DFT results

Task: estimate the r²SCAN result for Mg2FeB6 [Pbam].
Answer: Fe 3d partial density of states at the Fermi level per eV per Fe atom 0.76 and B 2p partial density of states at the Fermi level per eV per B atom 0.16